Calculated properties

According to r²SCAN, rhombohedral CuYSTe (No. 166) has a volume of 23.7 Å³/atom.

At the r²SCAN level, rhombohedral InPd2 (No. 160) shows a volume of 17.2 Å³/atom.